Crystal & Symmetry & Method & Unit-cell volume (Z = 4) [Å³] \\
\hline
FeSO4 & Pnma & vdW-DF2 & 304.3 \\